Simulation summary

r2SCAN+U predicts that K2UTaO6 (Fm-3m) has an energy above hull (E_hull) of 10 meV atom⁻¹ and a density ρ of 6.88 g/cm^3.